Simulation summary

Q: What does PBEsol give for LaSrSi3 (space group Cmcm, #63)?
A: The E_form is -0.63 eV per atom.

Q: What does HSE06 give for As on Si's site in orthorhombic SiSe2 (space group Ibam)?
A: The ε(0/+) − E_v is 0.86 eV, the E_c − ε(0/+) is 1.84 eV, the ε(−/0) − E_v is 1.55 eV and the E_c − ε(−/0) is 1.16 eV.

Task: estimate the r2SCAN+rVV10 result for Ca4BiTe2I (space group I4/mmm).
Answer: energy spacing of the two uppermost valence bands 0.10 eV

Task: estimate the r2SCAN+rVV10 result for SrMg2As2(0001) [P-3m1] covered by Bi2O2Se(101) [I4/mmm], fit 2.
Answer: work per unit area to separate the interface into two free surfaces 1.08 J/m2, shortest distance across the interface 1.94 Å and interface dipole potential -0.121 eV

Q: What does r2SCAN give for Be2K2Si6O15 (space group Cmc2_1, #36)?
A: The V_zz at the Be nucleus is -0.34 ×10²¹ V/m², the EFG asymmetry parameter η at the Be site is 0.42, the magnitude of C_Q(Be) is 0.440 MHz and the highest NQR transition frequency for Be is 0.226 MHz.

Q: What does r2SCAN give for LaBiSe (space group P4/nmm)?
A: The phonon mean-free-path at a normalised accumulated thermal conductivity of 0.5 at room temperature (Peierls–Boltzmann equation, r²SCAN) is 17.8 nm and the r2SCAN BTE 4ph share of heat-carrying phonon scattering at room temperature is 13.5 %.

Task: estimate the r2SCAN result for Mn2Ba3S7 (space group I4/mmm, #139).
Answer: average volume of barium atoms by Bader partitioning 25.7 Å³, average volume of manganese atoms by Bader partitioning 9.6 Å³ and average volume of sulfur atoms by Bader partitioning 26.8 Å³

Q: What does r2SCAN give for CsBe2HP2O8 (space group P-1, #2)?
A: The E_form is -2.53 eV per atom.